Calculated properties

According to DFT-r2SCAN, InAu₂Mg₈ (Imm2) has a reflectivity for light of wavelength 450 nm of 76 %, a reflectivity for light of wavelength 550 nm of 79 %, a reflectivity for light of wavelength 633 nm of 80 % and a reflectivity for light of wavelength 650 nm of 79 %.

According to DFT-r2SCAN, InAu₅Mg₆ (Immm) has a reflectivity for light of wavelength 450 nm of 88 %, a reflectivity for light of wavelength 550 nm of 89 %, a reflectivity for light of wavelength 633 nm of 88 % and a reflectivity for light of wavelength 650 nm of 88 %.

According to DFT-r2SCAN, In₃PtY₃Ge₂ (P-62m) has a reflectivity for light of wavelength 450 nm of 55 %, a reflectivity for light of wavelength 550 nm of 52 %, a reflectivity for light of wavelength 633 nm of 50 % and a reflectivity for light of wavelength 650 nm of 50 %.

According to DFT-r2SCAN, CuPtPd₂ (Cmmm) has a reflectivity for light of wavelength 450 nm of 65 %, a reflectivity for light of wavelength 550 nm of 70 %, a reflectivity for light of wavelength 633 nm of 73 % and a reflectivity for light of wavelength 650 nm of 73 %.

At the DFT-r2SCAN level, Al₄PdBa (Cmcm) shows a reflectivity for light of wavelength 450 nm of 61 %, a reflectivity for light of wavelength 550 nm of 63 %, a reflectivity for light of wavelength 633 nm of 64 % and a reflectivity for light of wavelength 650 nm of 64 %.

According to DFT-r2SCAN, Au₄PdZr (C2/m) has a reflectivity for light of wavelength 450 nm of 49 %, a reflectivity for light of wavelength 550 nm of 49 %, a reflectivity for light of wavelength 633 nm of 53 % and a reflectivity for light of wavelength 650 nm of 54 %.

At the DFT-r2SCAN level, Sn₃AlPd₄Sr₂ (P-4m2) shows a reflectivity for light of wavelength 450 nm of 49 %, a reflectivity for light of wavelength 550 nm of 68 %, a reflectivity for light of wavelength 633 nm of 70 % and a reflectivity for light of wavelength 650 nm of 68 %.

At the DFT-r2SCAN level, Zn₂Au (Cmcm) shows a reflectivity for light of wavelength 450 nm of 71 %, a reflectivity for light of wavelength 550 nm of 74 %, a reflectivity for light of wavelength 633 nm of 76 % and a reflectivity for light of wavelength 650 nm of 76 %.

According to DFT-r2SCAN, BiPd₅ (C2/m) has a reflectivity for light of wavelength 450 nm of 59 %, a reflectivity for light of wavelength 550 nm of 62 %, a reflectivity for light of wavelength 633 nm of 64 % and a reflectivity for light of wavelength 650 nm of 64 %.

According to DFT-r2SCAN, Cu₃PS₄ (P-43m) has a reflectivity for light of wavelength 450 nm of 35 %, a reflectivity for light of wavelength 550 nm of 32 %, a reflectivity for light of wavelength 633 nm of 27 % and a reflectivity for light of wavelength 650 nm of 27 %.

According to DFT-r2SCAN, La2Ir3PdGe4 (P-4m2) has a reflectivity for light of wavelength 450 nm of 40 %, a reflectivity for light of wavelength 550 nm of 45 %, a reflectivity for light of wavelength 633 nm of 50 % and a reflectivity for light of wavelength 650 nm of 52 %.

At the DFT-r2SCAN level, Ni₃BaSi₂ (C2/m) shows a reflectivity for light of wavelength 450 nm of 43 %, a reflectivity for light of wavelength 550 nm of 51 %, a reflectivity for light of wavelength 633 nm of 56 % and a reflectivity for light of wavelength 650 nm of 57 %.